When Mg2La on ZnO(0001) is calculated with r2SCAN with HSE06 band edges (remark: this method failed its lab check), the n-type Schottky barrier height is 0.12 eV and the p-type Schottky barrier height is 2.38 eV.
We ran r2SCAN with hybrid band edges on a-Al₀.₉Ga₀.₁O₁.₅ deposited on InAlAs₂ (remark: a learned potential made the glass; this method failed its lab check) and found that its conduction-edge offset (Al₀.₉Ga₀.₁O₁.₅ minus InAlAs₂) is 1.444 eV and its valence-edge offset (barrier for holes from InAlAs₂ into Al₀.₉Ga₀.₁O₁.₅) is 3.992 eV.
When a-InTaO₄ deposited on GaN is calculated with r2SCAN with hybrid band edges (remark: a learned potential made the glass; this method failed a lab check: barrier for electrons), the conduction-edge offset (InTaO₄ minus GaN) is 0.402 eV.
When the SiC(110) (zinc blende type)–Co(0001) interface is calculated with r2SCAN+rVV10 with HSE06 band edges, the n-type Schottky barrier height is 0.47 eV. When Co on SiC is measured, the Schottky barrier for electrons is 1.4 eV (300 K, n-type; average where reported values spread).